According to r2SCAN+D4, SiSe in Pnma has a lowest optical vibration of 42 cm⁻¹, a highest vibration at Γ, with the longitudinal shift of 350 cm⁻¹, a total width of the hyperbolic ranges of 99.6 cm⁻¹ and a lowest polar vibration of 120 cm⁻¹.
At the r2SCAN+U+rVV10 level, CuBeF4 in No. 14 shows a lowest optical vibration of 49 cm⁻¹.